* tetragonal SnPd2SrSb in No. 129: DFT (r2SCAN) unscreened plasma energy of the conduction electrons 5.09 eV, minimum unscreened plasma energy over polarizations 4.63 eV, lowest plasmon energy 12.58 eV, localized surface plasmon resonance quality factor −ε1/ε2 at 633 nm 0.97, solar absorptance at zero transmittance 37 %, T_vis of a 10 nm film 52 %